Computed values

| Formula | Symmetry | Theory | Result |
|---|---|---|---|
| Ba2GaIn4Sn3 | P-4m2 | r2SCAN | volume of the unit cell 305.7 Å³; number of atoms in the cell 10 |
| HfS5SeSn2 | Cm | PBE+D3(BJ) | volume of the unit cell 415.1 Å³; number of formula units Z 2 |
| Pd4Pt3Rh | Pmm2 | r2SCAN | volume of the unit cell 119.8 Å³; number of atoms in the cell 8; volume per atom 14.97 Å³ |
| In2AlGaO6 | Cm | MACE-MPA-0 (machine-learned potential) | volume of the unit cell 245.8 Å³; number of formula units Z 2 |
| Cu2O4Pt | C2/m | r2SCAN+U | volume of the unit cell (Z = 2) 157.9 Å³ |
| Bi7RhBr8 | P21/c | r2SCAN+rVV10 | volume of the unit cell 2074 Å³; number of formula units Z 4 |
| AlCu | Cmmm | HSE06 | volume of the unit cell 182.3 Å³; number of atoms in the cell 12; volume per atom 15.19 Å³ |
| C6H7NS3 | P2_1/m | rVV10 | volume of the unit cell 401.4 Å³; number of formula units Z 2; volume per atom 11.80 Å³ |
| AgAl3Zr4 | I4/mmm | PBEsol | volume of the unit cell 300.6 Å³; number of formula units Z 2 |
| BGa3H16Li4 | Pmm2 | r2SCAN | volume of the unit cell 253.7 Å³; number of formula units Z 1 |
| Sc3RuCoGa4 | P-6 | PBEsol | volume of the unit cell (9 atoms) 143.7 Å³; volume per atom 15.97 Å³ |
| Ag2CoCu | P4mm | MACE-MPA-0 (machine-learned potential) | volume of the unit cell 59.21 Å³; number of atoms in the cell 4 |